ZrSi on ZnS(110) | r2SCAN meta-GGA | specific interfacial energy -0.54 J/m2